| Formula | Symmetry | System | Theory | Result |
|---|---|---|---|---|
| monoclinic zirconium zinc oxide Zr4Zn2O | C2/m | - | DFT (r2SCAN) | superconducting energy gap 0.99 meV; superconducting gap spread 47 %; London magnetic penetration depth 73 nm; superconducting coherence length 37 nm; Sommerfeld constant γ including the electron-phonon factor (1 + λ) 26 mJ/(K² mol of formula units); N(EF) for both spins 0.88 per eV per atom |
| hexagonal zirconium iron silicide Zr2FeSi3 | P63/mmc | - | hybrid DFT (HSE06) | calculated E_gap 0.00 eV |
| orthorhombic ordered CdTe0.75S0.25 | Pmn21 | at 300 K | r²SCAN+rVV10 | 100 × F_cubic/F_harmonic at classical thermal displacements 24; percentage contribution of four-phonon processes to the scattering of heat-carrying phonons 26; coherence contribution to lattice thermal conductivity in percent 4 |
| tetragonal silver zinc chloride Ag2ZnCl4 | I-42m | - | GFN1-xTB (tight binding) | calculated smallest direct gap 3.345 eV |